First-principles data

compound & symmetry & case & functional & ⟨δ⟩ relative to InSb [mm/s] \\
\hline
Rh4Sb3As & Pm & 121Sb Mössbauer spectrum & r2SCAN & 0.97 \\